We ran r2SCAN meta-GGA on ZrTi2CdC2 (P63/mmc) and found that its G is 82.4 GPa and its Young's modulus (Y) is 206 GPa. We ran r2SCAN meta-GGA on OsSi2 (C2/m, monoclinic) and found that its G is 148 GPa, its Young's modulus (Y) is 363 GPa, its Poisson ratio is 0.22, its mass per unit volume is 9.64 g/cc, its bulk modulus is 217 GPa and its universal anisotropy factor A_U is 0.16. Measurements on OsSi2 (orthorhombic, Cmce) find a density of 9.66 g/cm³. We ran r²SCAN+U on NiP4O12 (C2/c) and found that its G is 27.1 GPa, its Young's modulus (Y) is 66.2 GPa, its Poisson ratio is 0.22, its mass per unit volume is 2.92 g/cc, its bulk modulus is 33.5 GPa and its universal anisotropy factor A_U is 1.9. When IrRhSrGe2 (P4/nmm, tetragonal) is calculated with r2SCAN meta-GGA, the G is 40.8 GPa, the Young's modulus (Y) is 111 GPa, the Poisson ratio is 0.36, the mass per unit volume is 9.34 g/cc, the bulk modulus is 128 GPa and the universal anisotropy factor A_U is 0.29. When BiSbF8 (P21/m, monoclinic) is calculated with r²SCAN+rVV10, the G is 15.7 GPa, the Young's modulus (Y) is 41.3 GPa, the Poisson ratio is 0.32, the mass per unit volume is 5.61 g/cc, the bulk modulus is 36.5 GPa and the universal anisotropy factor A_U is 0.48. When Pt3Zn5 (Cmmm) is calculated with r2SCAN meta-GGA, the G is 56.8 GPa, the Young's modulus (Y) is 153 GPa, the Poisson ratio is 0.35, the mass per unit volume is 13.4 g/cc, the bulk modulus is 170 GPa and the universal anisotropy factor A_U is 0.48. We ran r²SCAN+U+rVV10 on RbNi2GeO7As (R-3, rhombohedral) and found that its G is 39 GPa and its Young's modulus (Y) is 103 GPa. When Ni5Te2O12 (C2, monoclinic) is calculated with r²SCAN+U, the G is 65.9 GPa, the Young's modulus (Y) is 167 GPa, the Poisson ratio is 0.27, the mass per unit volume is 5.74 g/cc, the bulk modulus is 113 GPa and the universal anisotropy factor A_U is 0.70.